Computed values

r2SCAN+SOC gives p-type transport in Zn3CdTe4 [P-43m] a Seebeck coefficient (1e+18 cm⁻³ doping, 600 K) of 560 μV K⁻¹, a Seebeck coefficient (1e+19 cm⁻³ doping, 600 K) of 363 μV K⁻¹, a Seebeck coefficient (1e+20 cm⁻³ doping, 600 K) of 178 μV K⁻¹ and a Seebeck coefficient (1e+21 cm⁻³ doping, 600 K) of 61 μV K⁻¹.